Calculated properties

Bi2SeTe2 (C2/m, no. 12) by SCAN+rVV10 => unit cell volume (Z = 2) 326.1 Å³
Ca2K3O6Pu (C2/m, no. 12) by r2SCAN+U => cell volume 383.8 Å³, number of atoms in the cell 24